DFT results

Formula & Space group & Functional & Volume of the unit cell [Å³] & Number of formula units Z \\
\hline
ZrCu$_2$Sb & #194 & DFT-r2SCAN & 137.2 & 2 \\